{"compound": "Cs2P2Se6", "space_group": "No. 71", "system": "at 300 kelvin", "method": "r2SCAN+rVV10", "phonon frequency below which 50% of the heat is carried for a grain size of 100 nm [cm^-1]": 29, "phonon frequency below which 90% of the heat is carried for a grain size of 100 nm [cm^-1]": 393}
{"compound": "HgGeTe", "space_group": "No. 156", "system": "at 300 kelvin", "method": "r2SCAN+rVV10", "phonon frequency below which 50% of the heat is carried for a grain size of 100 nm [cm^-1]": 33, "phonon frequency below which 90% of the heat is carried for a grain size of 100 nm [cm^-1]": 129}